According to PBEsol, Li1 Te2 V1 (P63/mmc, no. 194) has a wavenumber of the lowest-lying optical phonon at the Brillouin zone centre (negative if imaginary) of 36.55 cm-1.

At the r2SCAN+U level, BaMnIrO6 (P312) shows a C11 of 200 GPa, a C12 of 97.4 GPa, a C13 of 62.3 GPa, a C33 of 122 GPa, a C44 of 35.9 GPa and a C15 of -15.9 GPa.